{"compound": "AuCuBa4", "space_group": "P2/m", "method": "HSEsol+SOC", "remark": "doubtful: it includes the strain energy of another functional's geometry", "ΔE_mix vs. I4/mmm Ba2Cu and I4/mmm Ba2Au [meV/atom]": -4.535}